DFT results

Within r²SCAN, ScZr2Pt2 (P4/mbm) is found to have a shear modulus of 43.9 GPa, an elastic modulus of 120 GPa, a Poisson ratio of 0.37, a density ρ of 10.3 g/cm^3, an incompressibility K of 149 GPa and a universal anisotropy factor A_U of 0.38.
Within r²SCAN+rVV10, a vertical molybdenum sulfide selenide/In2Se3-oct heterostructure of monolayers is found to have a binding energy between the layers of 15.52 meV/Å^2, a van der Waals gap of 3.369 Å and an interfacial dipole of -0.066 eV.
Within r²SCAN, Ca2Co5C4 (Fmmm) is found to have an ε_2^inter(0.5 eV) of 24, an ε_2^inter(0.75 eV) of 16, an ε_2^inter(1 eV) of 17, an ε_2^inter(1.25 eV) of 17, an ε_2^inter(1.5 eV) of 19 and an ε_2^inter(2 eV) of 18.
Within r²SCAN, Zr4PdAs (P4/mcc) is found to have an atomic volume of 20.1 Å3/atom.
Within GGA-PBEsol, Sc2AgGa3 (P3m1) is found to have a wavenumber of the lowest-lying optical phonon at the Brillouin zone centre (negative if imaginary) of 104.3 cm^-1.
Co2Pd3 (R-3m) was studied in r²SCAN, where its shear modulus equals 68.5 GPa, its elastic modulus equals 182 GPa, its Poisson ratio equals 0.33, its density ρ equals 10.8 g/cm^3, its incompressibility K equals 176 GPa and its universal anisotropy factor A_U equals 0.89.
Ge14Sb37S49 glass was studied in r²SCAN+rVV10 (remark: a learned potential made the glass), where its isochoric specific heat capacity from harmonic phonons at 100 K equals 0.220 J/(g K), its isochoric specific heat capacity from harmonic phonons at 150 K equals 0.271 J/(g K), its isochoric specific heat capacity from harmonic phonons at 200 K equals 0.300 J/(g K), its isochoric specific heat capacity from harmonic phonons at 250 K equals 0.316 J/(g K), its isochoric specific heat capacity from harmonic phonons at 300 K equals 0.326 J/(g K) and its isochoric specific heat capacity from harmonic phonons at 400 K equals 0.336 J/(g K).
Bi4CoS7 (C2/m) was studied in r²SCAN, where its abs(m_spin) on Co (SOC) equals 2.45 μ_B.